Calculations on Sc3Zn2Al2 in C2/m with DFT-r2SCAN yield an absorptive part ε_2 of the interband dielectric function averaged from 800 to 2500 nm of 36.
With DFT-r2SCAN, we obtain for Mo2SbS2 in P21/m an absorptive part ε_2 of the interband dielectric function averaged from 800 to 2500 nm of 9.6.